Computed values

| compound | symmetry | theory | result |
|---|---|---|---|
| tetragonal BaMgPt2In intermetallic | I-4m2 | r2SCAN | unscreened Drude plasma energy 4.70 eV; lowest of the three principal unscreened plasma energies 4.62 eV; lowest plasmon frequency 10.99 eV; −Re(ε)/Im(ε) at a wavelength of 633 nm 0.44; absorptance averaged over the solar spectrum in the opaque limit 40 %; luminous transmittance T_lum for a 10 nm thin film 43 % |
| tetragonal LaAu2Ga2 intermetallic | P4/nmm | r2SCAN | unscreened Drude plasma energy 4.94 eV; lowest of the three principal unscreened plasma energies 3.92 eV; lowest plasmon frequency 11.63 eV; −Re(ε)/Im(ε) at a wavelength of 633 nm 0.27; absorptance averaged over the solar spectrum in the opaque limit 38 %; luminous transmittance T_lum for a 10 nm thin film 28 % |
| orthorhombic MgGaBi intermetallic | Pnma | r2SCAN+rVV10 | unscreened Drude plasma energy 2.72 eV; lowest of the three principal unscreened plasma energies 2.30 eV; lowest plasmon frequency 12.98 eV; −Re(ε)/Im(ε) at a wavelength of 633 nm 0.30; absorptance averaged over the solar spectrum in the opaque limit 35 %; luminous transmittance T_lum for a 10 nm thin film 15 % |
| hexagonal GdMgPt intermetallic | P-62m | r2SCAN | unscreened Drude plasma energy 3.23 eV; lowest of the three principal unscreened plasma energies 2.61 eV; lowest plasmon frequency 12.73 eV; −Re(ε)/Im(ε) at a wavelength of 633 nm 0.18; absorptance averaged over the solar spectrum in the opaque limit 40 %; luminous transmittance T_lum for a 10 nm thin film 28 % |
| orthorhombic Ba2PtCuAl4 intermetallic | Amm2 | r2SCAN | unscreened Drude plasma energy 3.76 eV; lowest of the three principal unscreened plasma energies 2.65 eV; lowest plasmon frequency 11.14 eV; −Re(ε)/Im(ε) at a wavelength of 633 nm 0.21; absorptance averaged over the solar spectrum in the opaque limit 45 %; luminous transmittance T_lum for a 10 nm thin film 39 % |
| orthorhombic calcium rhodium copper silicide Ca2Rh2CuSi3 | Amm2 | r2SCAN | unscreened Drude plasma energy 3.13 eV; lowest plasmon frequency 16.21 eV; −Re(ε)/Im(ε) at a wavelength of 633 nm 0.14; absorptance averaged over the solar spectrum in the opaque limit 46 %; luminous transmittance T_lum for a 10 nm thin film 31 %; energy width ΔE of the hyperbolic window 0.00 eV |
| cubic MgTaCoRu intermetallic | F-43m | r2SCAN | unscreened Drude plasma energy 2.28 eV; lowest plasmon frequency 16.14 eV; absorptance averaged over the solar spectrum in the opaque limit 46 %; luminous transmittance T_lum for a 10 nm thin film 20 %; interband ε_2 averaged over 800–2500 nm 37 |
| WFe2Ir | P4/mmm | r2SCAN | unscreened Drude plasma energy 5.39 eV; lowest of the three principal unscreened plasma energies 5.19 eV; lowest plasmon frequency 15.78 eV; −Re(ε)/Im(ε) at a wavelength of 633 nm 0.00; absorptance averaged over the solar spectrum in the opaque limit 35 %; luminous transmittance T_lum for a 10 nm thin film 12 % |
| orthorhombic ScTi2Ru intermetallic | Immm | r2SCAN | unscreened Drude plasma energy 3.52 eV; lowest of the three principal unscreened plasma energies 3.18 eV; lowest plasmon frequency 9.20 eV; absorptance averaged over the solar spectrum in the opaque limit 44 %; luminous transmittance T_lum for a 10 nm thin film 16 %; energy width ΔE of the hyperbolic window 0.00 eV |
| cubic rubidium gadolinium iridium oxide Rb2GdIrO6 | Fm-3m | r2SCAN | unscreened Drude plasma energy 1.37 eV; lowest plasmon frequency 0.58 eV; transparency bandwidth above the plasmon resonance 0.00 eV; absorptance averaged over the solar spectrum in the opaque limit 68 %; luminous transmittance T_lum for a 10 nm thin film 42 %; interband ε_2 averaged over 800–2500 nm 5.6 |
| hexagonal zirconium lead antimonide Zr5Pb3Sb | P6_3/mcm | r2SCAN | unscreened Drude plasma energy 2.69 eV; lowest of the three principal unscreened plasma energies 2.05 eV; lowest plasmon frequency 15.84 eV; absorptance averaged over the solar spectrum in the opaque limit 48 %; luminous transmittance T_lum for a 10 nm thin film 29 %; energy width ΔE of the hyperbolic window 0.00 eV |
| tetragonal LaTiPO | P4/nmm | r2SCAN | unscreened Drude plasma energy 2.88 eV; lowest of the three principal unscreened plasma energies 0.46 eV; lowest plasmon frequency 5.13 eV; interband threshold energy E_ib 0.37 eV; absorptance averaged over the solar spectrum in the opaque limit 69 %; luminous transmittance T_lum for a 10 nm thin film 72 % |